Computed values

Within r²SCAN, the yttrium scandium germanide Y3Sc2Ge3 [P63/mcm] is found to have a cell volume of 367.7 Å³ and a number of formula units Z of 2.
the silver yttrium bismuth sulfide Ag2YBiS4 [R-3m] was studied in r²SCAN, where its cell volume V (hexagonal axes) equals 523.9 Å³ and its number of formula units Z equals 3.
Within MACE-MPA-0 (machine-learned potential), L12 YAl3 [Pm-3m] is found to have a unit cell volume of 77.66 Å³, a number of atoms in the cell of 4 and a volume per atom of 19.41 Å³.
ZrSnSiO6 [P-31c] was studied in r²SCAN+rVV10, where its volume of the unit cell equals 189.7 Å³ and its number of atoms in the cell equals 18.